First-principles data

At the r²SCAN level, the (010) surface plane of Ni₇PdSi₈ in P-1 (terminated by Ni over Si and Ni) shows a vacuum work function of 4.83 eV.
According to r2SCAN with spin–orbit coupling, electron transport in cubic perovskite CsSrCl₃ has a maximum S²σ/τ at 300 K of 2.7 ×10¹⁰ W/(m K² s), a maximum S²σ/τ at 600 K of 7.5 ×10¹⁰ W/(m K² s) and a maximum S²σ/τ at 900 K of 14 ×10¹⁰ W/(m K² s).
At the r2SCAN+rVV10 shifted to the HSE06 gap level, C₁₂H₁₈O₅ in P-1 shows a photon energy hν at the 1 per micron onset of direct absorption of 4.44 eV, a calculated absorption threshold measured from the band-gap energy of 0.01 eV, a photon energy hν at the 10 per micron onset of direct absorption of 5.19 eV, a coefficient of direct absorption for 589 nm light of 0.00 per μm and a limiting efficiency of a 0.5-micrometre-thick solar cell based on the direct absorption spectrum of 0.0 %.
At the HSE06 level, Mo2Al3 in I4/mmm (+2.4% biaxial strain in the (001) plane, other dimensions held) shows a density of electronic states g(E) within roughly 0.2 eV on either side of the Fermi level of 0.301 states/eV per atom, a total energy per atom referenced to zero strain of 19.41 meV/atom and a mean biaxial stress (tension positive) of 8.002 GPa.
At the r²SCAN level, KNaCuP₂O₇ in P2₁/c shows a stiffness coefficient c44 of 16.9 GPa, a stiffness coefficient c55 of 20.7 GPa, a stiffness coefficient c66 of 26.4 GPa, a stiffness coefficient c15 of 5.2 GPa, a stiffness coefficient c25 of -0.9 GPa and a stiffness coefficient c35 of -7.1 GPa.
According to r²SCAN, HoOs2Si2 in I4/mmm has a Drude plasma energy ħΩ_p of 4.84 eV, a square root of the mean-square Fermi velocity of 5.42 ×10⁵ m/s, a bulk resistivity × electron mean free path of 11.9 ×10⁻¹⁶ Ω m², a smallest principal plasma frequency of 4.44 eV, a maximum plasma frequency of 5.57 eV and a ρλ product along the best axis of 9.21 ×10⁻¹⁶ Ω m².
At the r2SCAN with HSE06 band edges level, substitutional aluminum on the magnesium site in AgMg₂InS₄ in I-42m (remark: further charges may be stable) shows a N_unpaired (q = +1) of 0.00 and a N_unpaired (q = 0) of 1.
At the r²SCAN level, RbBa2ReN4 in P21 shows a 4p-projected electron count per Rb site in the occupied bands of 6.0, a mean energy of the filled rubidium 4p states measured from the valence band edge of -10.78 eV, a 5p-projected electron count per Ba site in the occupied bands of 6.0, a mean energy of the filled barium 5p states measured from the valence band edge of -11.84 eV, a 5d-projected electron count per Re site in the occupied bands of 4.5 and a mean energy of the filled rhenium 5d states measured from the valence band edge of -3.64 eV.
According to r²SCAN, Ta₉VO₂₅ in I-4 has a mean on-site force constant Φii of Ta of 531 N/m, a mean on-site force constant Φii of V of 765 N/m and a mean on-site force constant Φii of O of 247 N/m.
According to r2SCAN+rVV10, RbDy₂Cl₇ in Pnma has an E_form of -2.68 eV atom⁻¹.
According to r²SCAN, the (001) surface plane of SrCa₂UN₄ in Fmm2 (remark: may be polar) has a γ_surf of 1.27 J m-2.
According to rVV10, PtSeTe in P-3m1 has an a of 3.988 angstrom, a lattice constant c of 10.44 angstrom, a density of 9.280 g/cc and an avg. NN distance rNN of 2.671 angstrom.